First-principles data

Calculations on orthorhombic Ba3GaS4Br (Pnma, no. 62) with r²SCAN+rVV10 yield an electrons per atom (filled shells, Ba 5p) of 6.0, a band centre from the valence band top (filled shells, Ba 5p) of -12.02 eV, an electrons per atom (filled shells, Ga 4s) of 0.9, a band centre from the valence band top (filled shells, Ga 4s) of -7.58 eV, an electrons per atom (filled shells, Ga 4p) of 1.9 and an electrons per atom (filled shells, S 3p) of 5.2.
Calculations on orthorhombic BaMgAl2Si (Imm2, no. 44) with DFT-r2SCAN yield a mean Bader charge (Ba) of 1.15 e, a mean Bader charge (Mg) of 1.45 e, a mean Bader charge (Al) of -0.17 e and a mean Bader charge (Si) of -2.27 e.
With r²SCAN+rVV10, we obtain for a film of Al2TiO5(010) on MgTi2O5(001) a work of separation of 1.41 J/m², a shortest distance across of 1.82 Å and an interface dipole of 2.27 eV.
Calculations on Cs2CrCl4F2 (C2/m) with r²SCAN+U+rVV10 yield a site moments (Cr) of 1.68 μB.
With PBEsol+DMFT, we obtain for tetragonal Zr2RuSi2 (P4/mbm, no. 127) a largest lasting moment of a d shell in the paramagnet of 0.080 μB, a largest instantaneous moment of a d shell of 1.477 μB and a mass enhancement of the quasiparticles of 1.044.
Calculations on orthorhombic ZrO2 (Pbca, no. 61) with DFT-r2SCAN yield a lowest optical phonon at the zone centre (negative if imaginary) of 98.83 cm⁻¹, a mean electronic relative permittivity of 4.430 and a long-wavelength refractive index (mean over directions) of 2.105. Experimentally, ZrO2 (cubic, Fm-3m) has a refractive index of 2.15 (gemstone cubic zirconia). Experimentally, ZrO2 (phase not stated) has an electronic permittivity of 4.8 (refractive index squared).
Calculations on tetragonal FeRh5Ir2 (I4/mmm, no. 139) with DFT-r2SCAN yield a field gradient Vzz (Fe) of -0.48 ×10²¹ V/m² and a field gradient's asymmetry (Fe) of 0.32.
With DFT-r2SCAN, we obtain for monoclinic LiSrGaN2 (C2/m, no. 12) an electron mass (along a) of 0.25 m_e, an electron mass (along b) of 0.27 m_e and an electron mass (along c) of 0.29 m_e.
With DFT-r2SCAN, we obtain for tetragonal InPS4 (I-4, no. 82) a hole mass (in the ab plane) of 1.2 m_e and a hole mass (along c) of 0.82 m_e.
Calculations on cubic Ba2MgTeO6 (Fm-3m, no. 225) (T/K = 600) with DFT-r2SCAN yield a cubic forces at classical thermal displacements percent of harmonic of 21, a four phonon percent of heat carrying phonons scattering of 11 and a tunnelling percent of conductivity of 9.
Calculations on a film of HgCdTe2(001) [zincblende (100)] on CaS(100) with r²SCAN+rVV10 with HSE06 band edges yield a valence offset (film less substrate) of 0.854 eV and a conduction offset (film less substrate) of -2.11 eV.
Calculations on NaLi2F3 (I4/mmm) with DFT-PBEsol yield a lowest optical phonon at the zone centre (negative if imaginary) of -54.46 cm⁻¹, a mean electronic relative permittivity of 1.945, a long-wavelength refractive index (mean over directions) of 1.395 and a birefringence (extraordinary less ordinary index) of 0.004.
With DFT-HSE06, we obtain for AmSb5O12 (R-3m) a calculated least direct gap of 3.39 eV.
With DFT-r2SCAN, we obtain for MgZr3N (Pm-3m) an elastic constant (C11) of 224 GPa, an elastic constant (C12) of 87.1 GPa and an elastic constant (C44) of 70.5 GPa.
With DFT-PBEsol, we obtain for tetragonal ZrVSb (I4/mmm, no. 139) a density of states within about 0.2 eV of the Fermi level of 0.634 states/eV per atom, a shear modulus (Hill average) of 50.55 GPa, a Young's modulus (Hill average) of 135.2 GPa, an elastic constant C11 of 166.1 GPa, an elastic constant C12 of 119.0 GPa and an elastic constant C13 of 112.3 GPa.
With r²SCAN with HSE06 band edges, we obtain for F on O's site in celestine (SrSO4) (Pnma) (site 4c at 0.2 0.25 0.54, in the growth that favours it most) a formation energy with Fermi level at valence band top (charge +1) of -2.08 eV, a formation energy with Fermi level at valence band top (charge 0) of 1.20 eV and a formation energy with Fermi level at valence band top (charge -1) of 4.79 eV.